DFT results

We ran r2SCAN+rVV10 on BaSn6Te8 (space group P-3, No. 147) and found that its field gradient Vzz (Ba) is 13.2 ×10²¹ V/m², its field gradient's asymmetry (Ba) is 0.00, its quadrupole coupling size (Ba) is 75.2 MHz, its highest NQR line (Ba) is 37.6 MHz, its field gradient Vzz (Sn) is -2.31 ×10²¹ V/m² and its field gradient's asymmetry (Sn) is 0.46.
When Tl3Ce3NpS8 (space group R-3m, No. 166) is calculated with r2SCAN+rVV10, the field gradient Vzz (Tl) is -6.34 ×10²¹ V/m² and the field gradient's asymmetry (Tl) is 0.02.
We ran r²SCAN on Rb4OsO4 (space group I4/m, No. 87) and found that its field gradient Vzz (Rb) is 6.29 ×10²¹ V/m², its field gradient's asymmetry (Rb) is 0.02, its quadrupole coupling size (Rb) is 20.3 MHz, its highest NQR line (Rb) is 10.1 MHz, its field gradient Vzz (O) is -2.22 ×10²¹ V/m² and its field gradient's asymmetry (O) is 0.94.
When SrAgIn2 (space group R-3m, No. 166) is calculated with r²SCAN, the field gradient Vzz (In) is 0.60 ×10²¹ V/m², the field gradient's asymmetry (In) is 0.00, the quadrupole coupling size (In) is 11.2 MHz and the highest NQR line (In) is 1.87 MHz.
When Tl2AgPbBr6 (space group P2_1/c, No. 14) is calculated with r2SCAN+rVV10, the field gradient Vzz (Tl) is -3.53 ×10²¹ V/m², the field gradient's asymmetry (Tl) is 0.43, the field gradient Vzz (Ag) is -1.34 ×10²¹ V/m², the field gradient's asymmetry (Ag) is 0.50, the field gradient Vzz (Pb) is 2.64 ×10²¹ V/m² and the field gradient's asymmetry (Pb) is 0.90.
We ran r²SCAN on Na4LiNp3N8 (space group R-3m, No. 166) and found that its field gradient Vzz (Li) is 0.142 ×10²¹ V/m², its field gradient's asymmetry (Li) is 0.58, its quadrupole coupling size (Li) is 0.137 MHz and its highest NQR line (Li) is 0.072 MHz.
When La2W2Si2C (space group C2/m, No. 12) is calculated with r²SCAN, the field gradient Vzz (Si) is 3.41 ×10²¹ V/m², the field gradient's asymmetry (Si) is 0.16, the field gradient Vzz (C) is -3.12 ×10²¹ V/m² and the field gradient's asymmetry (C) is 0.53.
When Sr2SnBi4 (space group P-4m2, No. 115) is calculated with r2SCAN+rVV10, the field gradient Vzz (Sr) is -2.15 ×10²¹ V/m², the field gradient's asymmetry (Sr) is 0.18, the quadrupole coupling size (Sr) is 15.9 MHz, the highest NQR line (Sr) is 2.64 MHz, the field gradient Vzz (Sn) is -1.54 ×10²¹ V/m² and the field gradient's asymmetry (Sn) is 0.00.
When LaGdO2I2 (space group P4mm, No. 99) is calculated with r2SCAN+rVV10, the field gradient Vzz (La) is 8.10 ×10²¹ V/m², the field gradient's asymmetry (La) is 0.00, the quadrupole coupling size (La) is 40.3 MHz, the highest NQR line (La) is 8.64 MHz, the field gradient Vzz (Gd) is 18.4 ×10²¹ V/m² and the field gradient's asymmetry (Gd) is 0.00.
When NiTeSe (space group P3m1, No. 156) is calculated with r2SCAN+rVV10, the field gradient Vzz (Se) is 8.74 ×10²¹ V/m² and the field gradient's asymmetry (Se) is 0.00.
When CrTiSe3 (space group P2_1/m, No. 11) is calculated with r²SCAN, the field gradient Vzz (Cr) is 0.52 ×10²¹ V/m², the field gradient's asymmetry (Cr) is 0.91, the quadrupole coupling size (Cr) is 1.90 MHz, the highest NQR line (Cr) is 1.08 MHz, the field gradient Vzz (Ti) is -3.12 ×10²¹ V/m² and the field gradient's asymmetry (Ti) is 0.46.
We ran r2SCAN+rVV10 on LiPb2PaS5 (space group Cmc2_1, No. 36) and found that its field gradient Vzz (Li) is 0.105 ×10²¹ V/m², its field gradient's asymmetry (Li) is 0.96, its quadrupole coupling size (Li) is 0.102 MHz, its highest NQR line (Li) is 0.058 MHz, its field gradient Vzz (Pa) is 24.1 ×10²¹ V/m² and its field gradient's asymmetry (Pa) is 0.47.
When K3PbIn3Br8 (space group R-3m, No. 166) is calculated with r2SCAN+rVV10, the field gradient Vzz (K) is 0.56 ×10²¹ V/m², the field gradient's asymmetry (K) is 0.55, the quadrupole coupling size (K) is 0.813 MHz, the highest NQR line (K) is 0.426 MHz, the field gradient Vzz (Pb) is -1.20 ×10²¹ V/m² and the field gradient's asymmetry (Pb) is 0.00.
We ran r2SCAN+U on MgCrTi(PO4)3 (space group R3c, No. 161) and found that its field gradient Vzz (Mg) is -1.03 ×10²¹ V/m², its field gradient's asymmetry (Mg) is 0.00, its quadrupole coupling size (Mg) is 4.94 MHz, its highest NQR line (Mg) is 1.48 MHz, its field gradient Vzz (Cr) is 0.62 ×10²¹ V/m² and its field gradient's asymmetry (Cr) is 0.00.
We ran r²SCAN on Mg2Ni5B2As (space group P4/mbm, No. 127) and found that its field gradient Vzz (Mg) is 1.47 ×10²¹ V/m², its field gradient's asymmetry (Mg) is 0.11, its quadrupole coupling size (Mg) is 7.06 MHz, its highest NQR line (Mg) is 2.11 MHz, its field gradient Vzz (B) is -0.52 ×10²¹ V/m² and its field gradient's asymmetry (B) is 0.43.
We ran r²SCAN on Ti4TaBi2 (space group I4/mcm, No. 140) and found that its field gradient Vzz (Ti) is -1.78 ×10²¹ V/m², its field gradient's asymmetry (Ti) is 0.60, its quadrupole coupling size (Ti) is 10.6 MHz, its highest NQR line (Ti) is 2.19 MHz, its field gradient Vzz (Ta) is -12.2 ×10²¹ V/m² and its field gradient's asymmetry (Ta) is 0.97.
We ran r2SCAN+U on Ac2MnCrO6 (space group Cmmm) and found that its field gradient Vzz (Mn) is -4.52 ×10²¹ V/m², its field gradient's asymmetry (Mn) is 0.69, its quadrupole coupling size (Mn) is 36.1 MHz, its highest NQR line (Mn) is 10.0 MHz, its field gradient Vzz (Cr) is -2.25 ×10²¹ V/m² and its field gradient's asymmetry (Cr) is 0.76.
We ran r²SCAN on wurtzite-stannite Cu2CdGeS4 (space group Pmn2_1, No. 31) and found that its field gradient Vzz (Cu) is 1.43 ×10²¹ V/m², its field gradient's asymmetry (Cu) is 0.94, its quadrupole coupling size (Cu) is 7.58 MHz, its highest NQR line (Cu) is 4.31 MHz, its field gradient Vzz (Cd) is 2.21 ×10²¹ V/m² and its field gradient's asymmetry (Cd) is 0.20.
We ran r²SCAN on Sr2Ca(AsO4)2 (space group R-3m, No. 166) and found that its field gradient Vzz (Sr) is -10.5 ×10²¹ V/m², its field gradient's asymmetry (Sr) is 0.00, its quadrupole coupling size (Sr) is 77.5 MHz, its highest NQR line (Sr) is 12.9 MHz, its field gradient Vzz (Ca) is -4.47 ×10²¹ V/m² and its field gradient's asymmetry (Ca) is 0.00.
When η-carbide W4Fe2C is calculated with r²SCAN, the field gradient Vzz (Fe) is 0.49 ×10²¹ V/m², the field gradient's asymmetry (Fe) is 0.00 and the field gradient Vzz (C) is -0.04 ×10²¹ V/m².
We ran r²SCAN on LaCo4Ge4 (space group I4/m, No. 87) and found that its field gradient Vzz (La) is 13.1 ×10²¹ V/m², its field gradient's asymmetry (La) is 0.00, its quadrupole coupling size (La) is 65.4 MHz, its highest NQR line (La) is 14.0 MHz, its field gradient Vzz (Co) is -5.50 ×10²¹ V/m² and its field gradient's asymmetry (Co) is 0.10.
We ran r²SCAN on Sc2HfAuN (space group P4/mmm, No. 123) and found that its field gradient Vzz (N) is -0.01 ×10²¹ V/m².
We ran r2SCAN+rVV10 on KBaLaBr6 (space group P-31c, No. 163) and found that its field gradient Vzz (K) is 0.49 ×10²¹ V/m², its field gradient's asymmetry (K) is 0.00, its quadrupole coupling size (K) is 0.707 MHz, its highest NQR line (K) is 0.354 MHz, its field gradient Vzz (Ba) is 4.09 ×10²¹ V/m² and its field gradient's asymmetry (Ba) is 0.00.
When FrLiWO4 (space group I-4) is calculated with r2SCAN+U, the field gradient Vzz (Fr) is 0.57 ×10²¹ V/m², the field gradient's asymmetry (Fr) is 0.00, the field gradient Vzz (Li) is 0.02 ×10²¹ V/m², the field gradient's asymmetry (Li) is 0.00, the quadrupole coupling size (Li) is 0.019 MHz and the highest NQR line (Li) is 0.010 MHz.